compound; symmetry; system; method; result
Ti2MoGe2; P4/mbm; -; HSE; density of states N(E) averaged over approximately E_F ± 0.2 eV 0.265 states/eV per atom
Hf2Al; P-62m; using the Ti2Al cell parameters; GGA-PBEsol; density of states N(E) averaged over approximately E_F ± 0.2 eV 0.698 states/eV per atom
Hf2TaIn; P4/mmm; -; HSE; "density of states N(E) averaged over approximately E_F ± 0.2 eV 0.622 states/eV per atom; average v_F 4.927 10⁵ m/s"
ZrVAl2; P4/mmm; -; WC; density of states N(E) averaged over approximately E_F ± 0.2 eV 0.701 states/eV per atom
HfTaSnS6; Cm; -; rVV10; density of states N(E) averaged over approximately E_F ± 0.2 eV 0.263 states/eV per atom
ordered Ge0.125Si0.875; R-3m; (0001)-plane biaxial strain: +1.6%; r²SCAN; "density of states N(E) averaged over approximately E_F ± 0.2 eV 0.422 states/eV per atom; total energy per atom referenced to zero strain 5.734 meV/atom; half-trace of the in-plane stress tensor (compression negative) 2.617 GPa"
ordered Ti2Ge0.5Si0.5(101) surface; P4/mcc; 7.7 Å thick; LDA; density of states N(E) averaged over approximately E_F ± 0.2 eV 0.987 states/eV per atom
ZrNbAl4; F-43m; -; OFR2; density of states N(E) averaged over approximately E_F ± 0.2 eV 0.390 states/eV per atom
MgSmPd4In2; R-3m; -; GGA-PBEsol; "density of states N(E) averaged over approximately E_F ± 0.2 eV 1.587 states/eV per atom; spin polarisation of the electronic states near the Fermi level 71.87 %; largest on-site spin moment 5.353 Bohr magnetons"
Au5Ag4Al; P4/mmm; -; LDA; density of states N(E) averaged over approximately E_F ± 0.2 eV 0.267 states/eV per atom
L12 Pt3Sn; Pm-3m; (111) surface, 11.6 Å film; LDA; density of states N(E) averaged over approximately E_F ± 0.2 eV 0.778 states/eV per atom
CrRuFe2P4; Pm; -; r2SCAN+SOC; "density of states N(E) averaged over approximately E_F ± 0.2 eV 0.291 states/eV per atom; largest on-site spin moment 1.479 Bohr magnetons; maximum magnitude of the site-projected orbital moment 0.013 Bohr magnetons"